Simulation summary

GGA-PBEsol run on Cs4Mg2Cd2Sb3As (space group Fmm2), at 0.5 GPa finished: calculated min. direct gap = 0.356 eV
r²SCAN run on Cs2RuTe3O12 (space group R-3m) finished: separation of the two highest valence bands in the VBM spin channel = 0.55 eV
r²SCAN with spin–orbit coupling run on Sr4Mn3O8Cl2 (space group I4/mmm) finished: magnetocrystalline anisotropy K = 0.96 MJ/m³, MAE = 0.48 meV per magnetic atom
r²SCAN+rVV10 run on ordered RbI0.6Br0.4 (space group C2/m) finished: ΔEf = -1.81 eV/atom
r²SCAN run on CoPtZnAl (space group F-43m) finished: plasma energy = 4.16 eV, r.m.s. Fermi speed = 6.56 ×10⁵ m/s, figure of merit ρ0λ = 19.4 ×10⁻¹⁶ Ω m²
HSE06 with spin–orbit coupling run on RbAuTe (space group Pmma), holes in the valence band finished: Seebeck coefficient (1e+18 cm⁻³ doping, 600 K) = 618 uV/K, Seebeck coefficient (1e+19 cm⁻³ doping, 600 K) = 420 uV/K, Seebeck coefficient (1e+20 cm⁻³ doping, 600 K) = 229 uV/K, Seebeck coefficient (1e+21 cm⁻³ doping, 600 K) = 57 uV/K
r²SCAN run on KTlSeO3 (space group P-3m1) finished: average electron effective mass = 0.74 m0
r²SCAN run on BaSixGe1−xO3 (x = 0.375) (space group P2_12_12_1), disordered solid solution finished: V/N = 16.7 Å³ per atom
r²SCAN run on brookite TiO2 (space group Pbca) finished: single-axis rms displacement u_rms (Ti, 298 K) = 0.068 Å, single-axis rms displacement u_rms (O, 298 K) = 0.073 Å
r²SCAN+rVV10 run on tetragonal MoO2(100) deposited on tetragonal YSi2(001) finished: work of interfacial separation = 1.95 J/m², shortest film–substrate distance = 1.64 Å, CPD = 1.69 eV
r²SCAN+rVV10 run on SiNF(10-17) surface (space group R3m) (remark: may be polar) finished: specific surface energy = 1.97 J/m²
r²SCAN with spin–orbit coupling run on KNa2SbCl6 (space group R3) finished: valence-band spin splitting Δv = 9 meV, conduction-electron spin splitting = 22 meV, conduction band spin splitting parameter αc = 0.20 eV Å